Computed values

compound	symmetry	theory	reflectivity at 450 nm [%]	reflectivity at 550 nm [%]	reflectivity at 633 nm [%]	reflectivity at 650 nm [%]
NiRhCuGe	F-43m	r²SCAN	46	45	52	54
Zr2PtGe	P21/m	r²SCAN	44	45	46	47
ordered TiIn0.2Al0.8	P4/mmm	r²SCAN	49	50	50	50
Rh3Zn2Ga	P4/mmm	r²SCAN	50	50	48	48
InSn5Se6	C2/m	r²SCAN+rVV10	66	59	56	55
K2NiF4-type Ba2RuO4	-	r²SCAN	19	20	16	16
CaCu4Si3	P4/mmm	r²SCAN	20	55	69	71
ScFeSi	I4/mmm	r²SCAN	41	46	51	52
SrRu2Si2	I4/mmm	r²SCAN	39	39	41	43
Ca2YMg6	P6/mmm	r²SCAN	64	63	65	66
V12Al3C8	P63/mcm	r²SCAN	49	53	54	55
RbLi4Ag3F12	Im-3	r²SCAN	13	11	11	11
Mg14ZrSn	P-6m2	r²SCAN	77	74	77	77
Ag4AuZn4	I4/mmm	r²SCAN	67	75	76	78
CaBi	C2/m	r²SCAN+rVV10	47	45	43	43
Ca3Al3P	P21/m	r²SCAN	51	56	50	49
CaNiAgGe2	I-4m2	r²SCAN	48	37	38	40
Cu2Si	Cm	r²SCAN	66	67	65	64
SrAl5	P6/mmm	r²SCAN	75	70	67	68
CaMg3Al8	P3m1	r²SCAN	79	78	78	78
ThSi2-type BaGe2	I41/amd	r²SCAN	38	34	44	47
LaPdAgGe2	I-4m2	r²SCAN	43	45	46	47
V2CuGa	Pmmm	r²SCAN	58	55	53	53
Pd6Ge2S	P-62m	r²SCAN	52	55	61	60